DFT results

MoN3Nb2 [P-3m1, trigonal]
functional: DFT (r2SCAN)
cell volume V: 63.23 Å³
number of atoms in the cell: 6
volume per atom: 10.54 Å³

Mg2TiSn3O10 [Cm]
functional: MACE-MPA-0 (machine-learned potential)
unit-cell volume (Z = 2): 416.5 Å³

CdLiPS4 [I-4, tetragonal]
functional: DFT-PBEsol
volume of the conventional unit cell: 321.1 Å³
number of atoms in the cell: 14

Ag2HgPd4Zn [P4/mmm, tetragonal]
functional: hybrid DFT (HSE06)
cell volume: 129.1 Å³
number of atoms in the cell: 8

Al3As2P [C2/m, monoclinic]
functional: r²SCAN+D3(BJ)
unit cell volume (Z = 2): 205.8 Å³
volume per atom: 17.15 Å³

Al7Cr7NaO48Sb8Te [Cmm2, orthorhombic]
functional: r²SCAN+U
volume of the conventional unit cell (144 atoms): 1464 Å³

CuSbSr [P6_3/mmc, hexagonal]
functional: DFT (r2SCAN)
cell volume V: 156.6 Å³
number of formula units Z: 2
volume per atom: 26.10 Å³

WRuIrCo [Pmmm]
functional: DFT (r2SCAN)
unit-cell volume (4 atoms): 53.41 Å³

Ir2MgTa [I4/mmm, tetragonal]
functional: PET-OMat-S (machine-learned potential)
unit cell volume: 125.5 Å³
number of atoms in the cell: 8
volume per atom: 15.68 Å³

strontium hexafluorozirconate [Cmme, orthorhombic]
functional: DFT (r2SCAN)
volume of the conventional unit cell: 440.6 Å³
number of atoms in the cell: 32

Mg5SSe5Sr [Cm, monoclinic]
functional: DFT (r2SCAN)
cell volume V (Z = 2): 519.2 Å³

Ga2O4Sn [Ama2, orthorhombic]
functional: hybrid DFT (HSE06)
volume of the conventional unit cell (Z = 4): 423.6 Å³
volume per atom: 15.13 Å³

Cs3Ag2F6 [C2/c]
functional: r²SCAN+rVV10
unit cell volume: 899.4 Å³
number of atoms in the cell: 44

Ho3NiPt2Sn3 [P-62m, hexagonal]
functional: DFT-PBE
volume of the conventional unit cell (Z = 1): 189.5 Å³

S3SeSi8 [Cm, monoclinic]
functional: r²SCAN+rVV10
unit cell volume: 518.4 Å³
number of atoms in the cell: 24
volume per atom: 21.60 Å³

zinc silicate-II
functional: r²SCANh
unit-cell volume (Z = 4): 315.0 Å³